Computed values

| Compound | Space group | Method | Result |
|---|---|---|---|
| cubic CuIr2S4 | - | DFT-r2SCAN | unscreened Drude plasma frequency ħω_p 2.26 eV; energy of the lowest-lying plasmon 1.03 eV; width of the transparency window above the plasmon 0.00 eV; solar absorptivity of the opaque material 65 %; luminous transmittance of a 10 nm thick film 43 %; interband ε_2 averaged over 800–2500 nm 8.3 |
| BaAu2Ga2Sn | P-3m1 | DFT-r2SCAN | unscreened Drude plasma frequency ħω_p 5.38 eV; lowest bare plasma energy over all polarisations 2.76 eV; energy of the lowest-lying plasmon 11.32 eV; negative of the ratio of the real to the imaginary part of the permittivity at 633 nm 0.70; solar absorptivity of the opaque material 32 % |
| La2Ni5B4 | C2/m | DFT-r2SCAN | unscreened Drude plasma frequency ħω_p 2.75 eV; lowest bare plasma energy over all polarisations 1.88 eV; energy of the lowest-lying plasmon 14.43 eV; solar absorptivity of the opaque material 47 %; luminous transmittance of a 10 nm thick film 27 %; width of the energy range where the principal components of Re ε differ in sign 0.00 eV |
| SrCu6P2 | P4/mmm | DFT-r2SCAN | unscreened Drude plasma frequency ħω_p 4.94 eV; lowest bare plasma energy over all polarisations 4.47 eV; energy of the lowest-lying plasmon 15.02 eV; negative of the ratio of the real to the imaginary part of the permittivity at 633 nm 0.22; solar absorptivity of the opaque material 47 %; luminous transmittance of a 10 nm thick film 40 % |
| Lu5Si3 | P63/mcm | DFT-r2SCAN | unscreened Drude plasma frequency ħω_p 2.14 eV; energy of the lowest-lying plasmon 15.51 eV; solar absorptivity of the opaque material 50 %; luminous transmittance of a 10 nm thick film 25 %; width of the energy range where the principal components of Re ε differ in sign 0.00 eV; interband ε_2 averaged over 800–2500 nm 21 |
| Ta4AlSiC2 | P-6m2 | DFT-r2SCAN | unscreened Drude plasma frequency ħω_p 4.25 eV; lowest bare plasma energy over all polarisations 1.59 eV; energy of the lowest-lying plasmon 21.61 eV; negative of the ratio of the real to the imaginary part of the permittivity at 633 nm 0.14; solar absorptivity of the opaque material 44 %; luminous transmittance of a 10 nm thick film 27 % |
| Gd2RuPt | P4/mmm | DFT-r2SCAN | unscreened Drude plasma frequency ħω_p 3.63 eV; lowest bare plasma energy over all polarisations 3.23 eV; energy of the lowest-lying plasmon 11.99 eV; negative of the ratio of the real to the imaginary part of the permittivity at 633 nm 0.10; solar absorptivity of the opaque material 41 %; luminous transmittance of a 10 nm thick film 25 % |
| ScCo4In | F-43m | DFT-r2SCAN | unscreened Drude plasma frequency ħω_p 3.89 eV; energy of the lowest-lying plasmon 14.29 eV; negative of the ratio of the real to the imaginary part of the permittivity at 633 nm 0.19; solar absorptivity of the opaque material 39 %; luminous transmittance of a 10 nm thick film 23 %; interband ε_2 averaged over 800–2500 nm 44 |
| Sr2Pd4SnSb3 | P-4m2 | DFT-r2SCAN | unscreened Drude plasma frequency ħω_p 4.61 eV; lowest bare plasma energy over all polarisations 3.62 eV; energy of the lowest-lying plasmon 12.75 eV; negative of the ratio of the real to the imaginary part of the permittivity at 633 nm 0.86; solar absorptivity of the opaque material 39 %; luminous transmittance of a 10 nm thick film 55 % |
| Nb3Mo7 | C2/m | DFT-r2SCAN | unscreened Drude plasma frequency ħω_p 7.52 eV; lowest bare plasma energy over all polarisations 7.31 eV; energy of the lowest-lying plasmon 11.16 eV; negative of the ratio of the real to the imaginary part of the permittivity at 633 nm 0.06; solar absorptivity of the opaque material 33 %; luminous transmittance of a 10 nm thick film 15 % |
| Nb4NiB | P4/mcc | DFT-r2SCAN | unscreened Drude plasma frequency ħω_p 2.75 eV; lowest bare plasma energy over all polarisations 2.39 eV; energy of the lowest-lying plasmon 20.20 eV; negative of the ratio of the real to the imaginary part of the permittivity at 633 nm 0.09; solar absorptivity of the opaque material 36 %; luminous transmittance of a 10 nm thick film 18 % |
| LaMg6Zn6 | Immm | DFT-r2SCAN | unscreened Drude plasma frequency ħω_p 4.81 eV; lowest bare plasma energy over all polarisations 3.77 eV; energy of the lowest-lying plasmon 11.75 eV; negative of the ratio of the real to the imaginary part of the permittivity at 633 nm 0.93; solar absorptivity of the opaque material 26 %; luminous transmittance of a 10 nm thick film 16 % |
| Ti2TaRh3 | P4/mmm | DFT-r2SCAN | unscreened Drude plasma frequency ħω_p 5.00 eV; lowest bare plasma energy over all polarisations 4.80 eV; energy of the lowest-lying plasmon 12.09 eV; solar absorptivity of the opaque material 40 %; luminous transmittance of a 10 nm thick film 19 %; width of the energy range where the principal components of Re ε differ in sign 0.00 eV |
| In5Sn6 | C2/m | DFT-r2SCAN | unscreened Drude plasma frequency ħω_p 5.50 eV; lowest bare plasma energy over all polarisations 5.36 eV; energy of the lowest-lying plasmon 12.36 eV; negative of the ratio of the real to the imaginary part of the permittivity at 633 nm 1.1; solar absorptivity of the opaque material 19 %; luminous transmittance of a 10 nm thick film 12 % |
| La3Ru2Ga7 | Cmmm | DFT-r2SCAN | unscreened Drude plasma frequency ħω_p 2.27 eV; lowest bare plasma energy over all polarisations 2.11 eV; energy of the lowest-lying plasmon 13.22 eV; solar absorptivity of the opaque material 50 %; luminous transmittance of a 10 nm thick film 25 %; width of the energy range where the principal components of Re ε differ in sign 0.00 eV |
| Mg5In2Ga | I4/mmm | DFT-r2SCAN | unscreened Drude plasma frequency ħω_p 7.53 eV; lowest bare plasma energy over all polarisations 6.85 eV; energy of the lowest-lying plasmon 11.79 eV; negative of the ratio of the real to the imaginary part of the permittivity at 633 nm 1.5; solar absorptivity of the opaque material 16 %; luminous transmittance of a 10 nm thick film 15 % |
| Ca4Mg3Au | P4/mmm | DFT-r2SCAN | unscreened Drude plasma frequency ħω_p 5.15 eV; lowest bare plasma energy over all polarisations 5.05 eV; energy of the lowest-lying plasmon 9.84 eV; negative of the ratio of the real to the imaginary part of the permittivity at 633 nm 0.90; solar absorptivity of the opaque material 29 %; luminous transmittance of a 10 nm thick film 46 % |
| Sr2La4Bi3O2 | I4/mmm | r2SCAN+rVV10 | unscreened Drude plasma frequency ħω_p 2.41 eV; lowest bare plasma energy over all polarisations 0.34 eV; energy of the lowest-lying plasmon 11.26 eV; solar absorptivity of the opaque material 64 %; luminous transmittance of a 10 nm thick film 49 %; width of the energy range where the principal components of Re ε differ in sign 0.04 eV |
| NbV3Ru2 | Cmmm | DFT-r2SCAN | unscreened Drude plasma frequency ħω_p 4.60 eV; lowest bare plasma energy over all polarisations 4.15 eV; energy of the lowest-lying plasmon 11.14 eV; negative of the ratio of the real to the imaginary part of the permittivity at 633 nm 0.02; solar absorptivity of the opaque material 33 %; luminous transmittance of a 10 nm thick film 11 % |
| NiCu | P-3m1 | DFT-r2SCAN | unscreened Drude plasma frequency ħω_p 5.65 eV; lowest bare plasma energy over all polarisations 5.09 eV; negative of the ratio of the real to the imaginary part of the permittivity at 633 nm 0.56; solar absorptivity of the opaque material 28 %; luminous transmittance of a 10 nm thick film 23 %; width of the energy range where the principal components of Re ε differ in sign 0.00 eV |
| YSc2Ag2 | Cmcm | DFT-r2SCAN | unscreened Drude plasma frequency ħω_p 3.39 eV; lowest bare plasma energy over all polarisations 2.63 eV; energy of the lowest-lying plasmon 11.48 eV; negative of the ratio of the real to the imaginary part of the permittivity at 633 nm 0.28; solar absorptivity of the opaque material 42 %; luminous transmittance of a 10 nm thick film 40 % |
| ZrNb6Sn6 | P6/mmm | DFT-r2SCAN | unscreened Drude plasma frequency ħω_p 2.80 eV; lowest bare plasma energy over all polarisations 2.60 eV; energy of the lowest-lying plasmon 17.27 eV; solar absorptivity of the opaque material 44 %; luminous transmittance of a 10 nm thick film 24 %; width of the energy range where the principal components of Re ε differ in sign 0.00 eV |
| VMnRuRh | F-43m | DFT-r2SCAN | unscreened Drude plasma frequency ħω_p 2.86 eV; energy of the lowest-lying plasmon 9.88 eV; negative of the ratio of the real to the imaginary part of the permittivity at 633 nm 0.00; solar absorptivity of the opaque material 36 %; luminous transmittance of a 10 nm thick film 10 %; interband ε_2 averaged over 800–2500 nm 51 |
| Cu3InS4 | I-42m | DFT-r2SCAN | unscreened Drude plasma frequency ħω_p 3.60 eV; lowest bare plasma energy over all polarisations 3.46 eV; energy of the lowest-lying plasmon 1.90 eV; width of the transparency window above the plasmon 0.50 eV; solar absorptivity of the opaque material 53 %; luminous transmittance of a 10 nm thick film 91 % |